First-principles data

Task: estimate the r²SCAN result for Ca2Pt2In (Immm).
Answer: Ca-site V$_{zz}$ -2.13 ×10²¹ V/m², calcium electric field gradient (EFG) asymmetry parameter 0.54, absolute value of the nuclear quadrupole coupling constant of calcium 2.10 MHz, highest zero-field quadrupole resonance frequency of the Ca nuclei 0.437 MHz, In-site V$_{zz}$ 23.2 ×10²¹ V/m² and indium electric field gradient (EFG) asymmetry parameter 0.38

Task: estimate the r²SCAN result for MnRuBe4 (F-43m).
Answer: ratio of absorption cross-section to particle volume for a small sphere suspended in water at wavelengths of 400 to 700 nm 9.7 μm²/μm³ and ratio of absorption cross-section to particle volume for a small sphere suspended in water at wavelengths of 700 to 1350 nm 5.1 μm²/μm³

Task: estimate the PET-OMat-S (machine-learned potential) result for hexagonal PdSn (P6$_3$/mmc).
Answer: E$_{form}$ -0.51 eV atom⁻¹

Task: estimate the r2SCAN+U result for BaNi4O8 (R-3m).
Answer: antiferromagnetic-to-paramagnetic transition temperature 4.5 K, mean-field ordering temperature 6.5 K, θ$_{CW}$ -10 K and magnon bandwidth 2.1 meV

Q: What does r2SCAN+rVV10 give for Pm-3m TmAu(110) on C2/m SrBi2O4(100) (remark: this method failed a lab check: work of separation)?
A: The work per unit area to separate the interface into two free surfaces is 1.16 J m⁻².

Q: What does HSE06 give for hexagonal BaSc$_2$Al$_2$O$_7$ (P6$_3$/m) (P = 4.5 GPa)?
A: The second-order elastic constant C$_{33}$ is 297.5 GPa, the second-order elastic constant C$_{44}$ is 67.84 GPa, the Poisson's ratio (Voigt–Reuss–Hill average) is 0.302, the polycrystalline P-wave velocity is 7.862 km/s, the speed of sound (shear waves, polycrystal) is 4.184 km/s and the elastic Debye temperature θ$_D$ is 591.8 K.

Q: What does PBEsol give for Ca3Sn2PbTe6 (C2/m)?
A: The directional harmonic mean hole mass ⟨1/m$_h$*⟩⁻¹ is 0.066 m0, the Voigt–Reuss–Hill shear modulus is 24.56 GPa, the Young's modulus (Voigt–Reuss–Hill average) is 62.08 GPa, the highest phonon frequency at q = 0 for the cell used in the calculation is 165.3 1/cm, the enthalpy of mixing ΔH$_{mix}$ from the P4/mmm end members CaSnTe$_2$ and CaPbTe$_2$ is 0.260 meV atom⁻¹ and the Poisson's ratio (Voigt–Reuss–Hill average) is 0.264.

Q: What does r²SCAN give for ZrNiCuIn (F-43m)?
A: The Zr 4d contribution to N(E$_F$) in states per eV per Zr atom is 0.66, the Ni 3d contribution to N(E$_F$) in states per eV per Ni atom is 0.39, the Cu 3d contribution to N(E$_F$) in states per eV per Cu atom is 0.13, the In 5s contribution to N(E$_F$) in states per eV per In atom is 0.009 and the In 5p contribution to N(E$_F$) in states per eV per In atom is 0.22.